| Formula | Space group | Theory | Result |
|---|---|---|---|
| Rb4Cl3F | Cmmm | r2SCAN+rVV10 | unit cell volume (16 atoms) 506.7 Å³ |
| Cd2ZnSSe2 | Cm | SevenNet-0 (machine-learned potential) | conventional cell volume (Z = 4) 635.6 Å³ |
| PbGe4Se2Te3 | I4mm | DFT-PBE | cell volume 570.2 Å³; number of formula units Z 2 |
| ZrSnS3Se | P3m1 | r2SCAN+D3(BJ) | cell volume V 142.0 Å³; number of formula units Z 1 |
| Cu2GaAlSe2S2 | C2 | r2SCAN+rVV10 | unit-cell volume 316.8 Å³; number of formula units Z 2 |
| aluminum sulfide | R-3c | PET-MAD-S 1.6 (machine-learned potential) | volume of the unit cell (hexagonal axes) 518.4 Å³; number of formula units Z 6 |
| WTeO6 | P4/mmm | PET-OMAD-S (machine-learned potential) | unit cell volume 114.7 Å³; number of formula units Z 1; volume per atom 14.34 Å³ |
| BiCd2I7 | C2 | r2SCAN+rVV10 | unit cell volume (Z = 2) 956.8 Å³; volume per atom 47.84 Å³ |
| α-cristobalite SiO2 | P41212 | DFT-PBEsol | volume of the unit cell 179.2 Å³; number of atoms in the cell 12 |
| Sr2O5I | C2 | SevenNet-0 (machine-learned potential) | unit-cell volume 300.8 Å³; number of atoms in the cell 16; volume per atom 18.80 Å³ |
| Mo3B | Cmcm | DFT-r2SCAN | unit-cell volume 210.4 Å³; number of formula units Z 4 |
| Sc2TiAlC | P4/mmm | MACE-MPA-0 (machine-learned potential) | cell volume (5 atoms) 84.54 Å³; volume per atom 16.91 Å³ |
| Li3Al2 | R-3m | PET-OMATPES (a learned potential that was trained on r2SCAN), at its own relaxed structure and not DFT's | volume of the unit cell (hexagonal axes, Z = 3) 240.9 Å³ |
| Ni5FeCo4 | P4/mmm | DFT-PBEsol | unit-cell volume 106.7 Å³; number of atoms in the cell 10 |
| GeBiSbTe4 | I-4m2 | vdW-DF-cx | volume of the unit cell (14 atoms) 457.1 Å³ |
| orthorhombic tantalum(V) nitride | - | PET-MAD-S 1.6+D3(BJ) (machine-learned potential) | unit cell volume 405.3 Å³; number of atoms in the cell 32 |